Simulation summary

Crystal  Symmetry  Case  Method  Result
K2TeS4  C2/m  -  r²SCAN+rVV10  density 3.00 g/cm³; energy above competing phases 12 meV/atom; cohesive energy 3.13 eV/atom
CaYNi4P4  P4/mmm  -  DFT (r2SCAN)  field gradient Vzz (Ni) 1.21 ×10²¹ V/m²; field gradient's asymmetry (Ni) 0.71; quadrupole coupling size (Ni) 4.74 MHz; highest NQR line (Ni) 2.56 MHz
MgZnHg$_4$Se$_4$Te$_2$  Cm, monoclinic  at 4 GPa  DFT (r2SCAN)  lowest optical phonon at the zone centre (negative if imaginary) 11.14 cm⁻¹
Th$_3$Au$_2$Si$_4$  C2/m, monoclinic  -  DFT (r2SCAN)  states at the Fermi level per eV per atom of its element (Th 6d) 0.36; states at the Fermi level per eV per atom of its element (Th 5f) 0.19; states at the Fermi level per eV per atom of its element (Au 5d) 0.041; states at the Fermi level per eV per atom of its element (Si 3p) 0.081